Calculated properties

[DFT (r2SCAN)] Ta2BeNb3 (#166): conventional cell volume (hexagonal axes) = 304.2 Å³, number of atoms in the cell = 18
[DFT (PBEsol)] CaPb4S5 (#71): unit cell volume = 502.9 Å³, number of formula units Z = 2, volume per atom = 25.15 Å³
[PET-MAD-S 1.6 (machine-learned potential)] HfCdMg2 (#123): cell volume V = 83.04 Å³, number of formula units Z = 1, volume per atom = 20.76 Å³
[r2SCAN+rVV10] C12H12Cl4N2O4 (#15): cell volume = 1431 Å³, number of formula units Z = 4, volume per atom = 10.52 Å³